Q: What does r2SCAN+U give for Cl1 Cr2 F5 (space group I4₁md)?
A: The unit cell volume is 570.2 Å³, the number of formula units Z is 4 and the volume per atom is 17.82 Å³.

Q: What does r2SCAN+rVV10 give for ThGeO₄ (thorium germanate) (space group I4₁/amd)?
A: The unit-cell volume (24 atoms) is 343.0 Å³.